Simulation summary

With DFT (r2SCAN), we obtain for Pb₃CdTe₄ [#65] a unit-cell volume (16 atoms) of 529.9 Å³.
With EAM (force field), we obtain for TiW₃ [#225] a unit-cell volume (16 atoms) of 261.3 Å³.
With DFT (PBEsol), we obtain for RhCoNiAl₃ [#99] a conventional cell volume of 72.51 Å³ and a number of formula units Z of 1.
With PBE+D3(BJ), we obtain for W₃MoTe₇Se [#6] a unit cell volume of 289.6 Å³ and a number of atoms in the cell of 12.
Calculations on KAuI₂ [#12] with r2SCAN+rVV10 yield a unit cell volume of 324.0 Å³ and a number of atoms in the cell of 8.
Calculations on ZrFeCo₄ [#216] with DFT (r2SCAN) yield a volume of the conventional unit cell (24 atoms) of 305.8 Å³.
With MS1, we obtain for bct Si [#139] a conventional cell volume of 170.6 Å³, a number of atoms in the cell of 8 and a volume per atom of 21.33 Å³.
Calculations on RbTl₂Bi [#225] with DFT (PBE) yield a cell volume (16 atoms) of 570.1 Å³.
Calculations on Ba₃Ni₂Tc₂O₁₂ [#160] with r2SCAN+U yield a volume of the unit cell (hexagonal axes) of 752.4 Å³ and a number of atoms in the cell of 57.
With PET-OMat-S+D3(BJ) (machine-learned potential), we obtain for KLi₂Sb [#160] a unit cell volume (hexagonal axes, 12 atoms) of 344.7 Å³.
Calculations on Rb₂LaYO₄ [#10] with vdW-DF-cx yield a unit cell volume of 145.4 Å³ and a number of formula units Z of 1.
With DFT (r2SCAN), we obtain for Fe₂Sc₄SiGe₃ [#8] a unit cell volume of 345.8 Å³ and a number of formula units Z of 2.
With PET-MAD-S 1.6 (machine-learned potential), we obtain for Fr₂ScInCl₆ [#225] a volume of the conventional unit cell of 1321 Å³ and a number of formula units Z of 4.
With MACE-MPA-0 (machine-learned potential), we obtain for NbWMo₃ [#42] a volume of the unit cell of 324.0 Å³, a number of formula units Z of 4 and a volume per atom of 16.20 Å³.
Calculations on CrSbO₄ [#65] with r2SCAN+rVV10 yield a volume of the conventional unit cell (12 atoms) of 128.4 Å³ and a volume per atom of 10.70 Å³.
With DFT (r2SCAN), we obtain for InAl₃Sb₃As [#156] a conventional cell volume of 233.0 Å³ and a number of formula units Z of 1.